At the MACE-MPA-0 (machine-learned potential) level, BaNb2O8Pb2 (space group R3m) shows a cell volume (hexagonal axes) of 696.5 Å³ and a number of atoms in the cell of 39.

At the PET-OMAD-S (machine-learned potential) level, Al2CuMo5 (space group P-4m2) shows a unit cell volume of 117.1 Å³ and a number of atoms in the cell of 8.

According to r2SCAN+rVV10, ErHgIn2 (space group P4/mmm) has a unit cell volume of 91.88 Å³ and a number of formula units Z of 1.

At the SevenNet-0 (machine-learned potential) level, AuSn (space group Pnma) shows a volume of the conventional unit cell of 183.7 Å³ and a number of formula units Z of 4.

At the r2SCAN+rVV10 level, GeSb2Se5 (space group C2/m) shows a unit cell volume (32 atoms) of 898.6 Å³.

At the PBEsol level, Cl4HNa5 (space group R-3m) shows a unit cell volume (hexagonal axes, Z = 3) of 620.3 Å³.

According to PET-OMat-S+D3(BJ) (machine-learned potential), germanium oxide (space group P21/c) has a cell volume of 356.1 Å³, a number of formula units Z of 8 and a volume per atom of 14.84 Å³.

At the optB86b-vdW level, NTeZr2 (space group P4/mmm) shows a cell volume (Z = 1) of 76.93 Å³.

According to r2SCAN, AuZnZr2 (space group Pmmn) has a conventional cell volume of 154.2 Å³, a number of formula units Z of 2 and a volume per atom of 19.27 Å³.

At the Stillinger-Weber (force field) level, HgSSe2Zn2 (space group P3m1) shows a unit cell volume of 140.8 Å³ and a number of atoms in the cell of 6.

At the r2SCAN level, FHOZn (space group Pmn21) shows a unit-cell volume of 71.92 Å³, a number of atoms in the cell of 8 and a volume per atom of 8.990 Å³.

According to AM05, NbMo (space group Pm-3m) has a unit-cell volume (Z = 1) of 32.46 Å³.

According to r2SCAN, Bi2Pd3Sb (space group Cmcm) has a volume of the unit cell (Z = 4) of 526.6 Å³.

At the r2SCAN level, NbRu2ScSi2 (space group Pmn21) shows a conventional cell volume of 183.5 Å³, a number of formula units Z of 2 and a volume per atom of 15.29 Å³.

At the r2SCAN level, O6SrW2 (space group Pnma) shows a unit cell volume of 472.7 Å³ and a number of atoms in the cell of 36.

According to PBE, ordered AlAs0.2Sb0.8 (space group P4/mmm) has a unit cell volume (10 atoms) of 219.0 Å³ and a volume per atom of 21.90 Å³.

At the HSE06+D3 level, B2 RhGa (space group Pm-3m) shows a unit cell volume (2 atoms) of 25.92 Å³ and a volume per atom of 12.96 Å³.

According to r2SCAN+rVV10, Bi15La32RuSb15Te (space group Pm-3m) has a volume of the unit cell of 2255 Å³ and a number of atoms in the cell of 64.

According to optB88-vdW, Ag2Cu2Rh (space group C2/m) has a volume of the conventional unit cell of 148.1 Å³ and a number of atoms in the cell of 10.

According to LDA, Bi2Pt2ScY (space group P-4m2) has a volume of the unit cell (Z = 1) of 137.7 Å³.

According to PBEsol, Ti2SiGe3 (space group C2) has a volume of the unit cell of 181.1 Å³, a number of atoms in the cell of 12 and a volume per atom of 15.09 Å³.

According to MACE-MPA-0 (machine-learned potential), AsCo2I (space group P-6m2) has a unit-cell volume of 73.38 Å³, a number of atoms in the cell of 4 and a volume per atom of 18.35 Å³.

At the PBEsol level, AgBHg2S4 (space group Pmn21) shows a unit cell volume (16 atoms) of 322.8 Å³.

At the HSE06 level, AgCs2F4 (space group Cmce) shows a conventional cell volume (Z = 4) of 621.0 Å³ and a volume per atom of 22.18 Å³.

At the r2SCAN level, H4Li2Mg (space group Pbam) shows a cell volume V (14 atoms) of 132.0 Å³.

At the SevenNet-l3i5 (machine-learned potential) level, Ge2LaLuMg (space group Cmmm) shows a unit cell volume (20 atoms) of 473.5 Å³.

According to LDA, GaIn3O8Zn2 (space group Cm) has a unit-cell volume of 339.1 Å³ and a number of formula units Z of 2.

At the rev-vdW-DF2 level, GaIrLaSi (space group Cmcm) shows a volume of the conventional unit cell (16 atoms) of 326.9 Å³.

According to r2SCAN, TiCl2F (space group Immm) has a unit cell volume of 169.4 Å³, a number of atoms in the cell of 8 and a volume per atom of 21.18 Å³.

According to PET-OMat-S (machine-learned potential), YBaCuFeO5 (space group P4mm) has a volume of the unit cell (Z = 1) of 121.4 Å³ and a volume per atom of 13.49 Å³.

At the r2SCAN level, CaGa2Te6W (space group P-1) shows a conventional cell volume of 2725 Å³ and a number of formula units Z of 8.

According to PBEsol, calcium diiodide (space group P-3m1) has a unit-cell volume of 120.8 Å³ and a number of formula units Z of 1.